Computed values

formula, symmetry, functional, remark, result
SnLaMg, "Fmmm, #69", PBEsol, doubtful: it relaxed to a cell whose proportions differ from the given one's by over 8%, unit-cell volume 670.4 Å³; number of formula units Z 8
α-Ti, "P63/mmc, #194", PBEsol, -, unit-cell volume (2 atoms) 33.54 Å³; volume per atom 16.77 Å³